{"compound": "S2 Se6 Ti1 W3", "space_group": "Pm", "method": "GFN1-xTB (tight binding)", "volume of the unit cell [Å³]": 217.8, "number of formula units Z": 1, "volume per atom [Å³]": 18.15}
{"compound": "Al2 As1 Ga1 P2", "space_group": "Imm2", "method": "GFN1-xTB (tight binding)", "conventional cell volume [Å³]": 262.8, "number of formula units Z": 2}
{"compound": "Pd₃Cu₃Ga₂ intermetallic", "space_group": "Pmmm", "method": "BEEF-vdW", "cell volume V (8 atoms) [Å³]": 113.8, "volume per atom [Å³]": 14.23}
{"compound": "Nb₅Cu₃ intermetallic", "space_group": "P4/mmm", "method": "GGA-PBEsol", "unit cell volume [Å³]": 122.3, "number of atoms in the cell": 8}
{"compound": "cesium silver manganese chloride Cs₂AgMnCl₆", "space_group": "I4/mmm", "method": "HSE", "unit cell volume [Å³]": 570.6, "number of atoms in the cell": 20}
{"compound": "Rb2PdI5", "space_group": "Cmmm", "method": "r²SCAN", "unit-cell volume [Å³]": 1400, "number of formula units Z": 4}
{"compound": "Ag1 Al7 Bi1 Cu15 Ga8 Te32", "space_group": "P-4", "method": "HSEsol", "cell volume V (Z = 1) [Å³]": 1747, "volume per atom [Å³]": 27.30}
{"compound": "CaPd₄Ga₆ intermetallic", "space_group": "P-6m2", "method": "HSE", "conventional cell volume (11 atoms) [Å³]": 188.7, "volume per atom [Å³]": 17.15}
{"compound": "calcium copper titanium oxide CaCu₂TiO₄", "space_group": "P2/c", "method": "r²SCAN", "conventional cell volume [Å³]": 208.3, "number of atoms in the cell": 16, "volume per atom [Å³]": 13.02}
{"compound": "O6 Si5", "space_group": "P2₁/c", "method": "rev-vdW-DF2", "cell volume V (Z = 2) [Å³]": 226.9}
{"compound": "GdCd4O(BO3)3", "space_group": "Cm", "method": "r²SCAN", "cell volume [Å³]": 432.7, "number of formula units Z": 2}
{"compound": "Na1 P2 S6 Yb1", "space_group": "P-1", "method": "rVV10", "cell volume V [Å³]": 452.0, "number of atoms in the cell": 20, "volume per atom [Å³]": 22.60}